First-principles data

Crystal, Space group, Theory, Result
orthorhombic Zr2ScNaO6, Amm2, GGA-PBE, unit cell volume 285.3 Å³; number of formula units Z 2
tetragonal PdNi2Si, P4/mmm, r2SCAN meta-GGA, unit cell volume (4 atoms) 46.80 Å³